First-principles data

DFT-PBEsol run on hcp Nb (P63/mmc) finished: unit cell volume (2 atoms) = 35.93 Å³
DFT-PBE run on WMo2Re5 (Cmmm) finished: cell volume V (Z = 2) = 246.1 Å³, volume per atom = 15.38 Å³
r2SCAN+rVV10 run on ReAlGe (P4/nmm) finished: conventional cell volume (6 atoms) = 85.44 Å³, volume per atom = 14.24 Å³
DFT-PBE run on HfGeTe4 (Cmc2_1) finished: conventional cell volume (24 atoms) = 768.0 Å³, volume per atom = 32.00 Å³
HISS run on Fe3AlSi2 (P4/mmm) finished: cell volume (6 atoms) = 60.88 Å³
DFT-PBE run on Ti3Fe2Ge (Fd-3m) finished: conventional cell volume = 1351 Å³, number of formula units Z = 16
DFT-PBEsol run on RhPS (P2_13) finished: volume of the unit cell = 178.4 Å³, number of formula units Z = 4, volume per atom = 14.87 Å³
PET-OMat-S (machine-learned potential) run on ilmenite-type ZnTiO3 finished: unit cell volume (hexagonal axes) = 321.0 Å³, number of atoms in the cell = 30, volume per atom = 10.70 Å³
DFT-r2SCAN run on Mg2PtAg (P4/mmm) finished: unit cell volume (Z = 1) = 66.88 Å³
rVV10 run on Ge2H12B2N2 (P2_1/c) finished: unit cell volume = 345.9 Å³, number of atoms in the cell = 36, volume per atom = 9.607 Å³
DFT (LDA) run on Ge2PbS3 (P-3m1) finished: unit cell volume (Z = 1) = 126.3 Å³, volume per atom = 21.05 Å³
DFT-r2SCAN run on Cd6Te5Se (P31m) finished: unit cell volume = 409.6 Å³, number of atoms in the cell = 12
HSEsol run on KSr3GeCl3 (I4mm) finished: unit cell volume = 486.4 Å³, number of formula units Z = 2, volume per atom = 30.40 Å³
r2SCAN+D3(BJ) run on SbP3O4F4 (P1) finished: volume of the unit cell = 187.3 Å³, number of atoms in the cell = 12
rVV10 run on Ca2MnO2Cl2 (I4/mmm) finished: unit-cell volume (14 atoms) = 230.2 Å³, volume per atom = 16.45 Å³
DFT (LDA) run on Pt2Te2SeS (Pm) (remark: doubtful: it relaxed to a cell whose proportions differ from the given one's by over 8%) finished: unit cell volume = 125.1 Å³, number of atoms in the cell = 6, volume per atom = 20.84 Å³